DFT results

When Li3BaAg in P21/m (compare: mixture) is calculated with LDA against the same mixture relaxed again, the energy in LDA above the mixture of its competing phases is 18 meV per atom.